Fe₃Ga₂ in R3̄m; r2SCAN; energy above the convex hull: 64 meV per atom; E_coh: 3.99 eV/atom; Fermi-level density of states: 0.48 per eV per atom; unrenormalised electronic heat capacity coefficient: 5.60 mJ/(mol K²); mass density: 7.44 g/cm^3
MnCrP2 in P63/mmc; PBEsol+DMFT; γel: 13.688 mJ/(mol K²)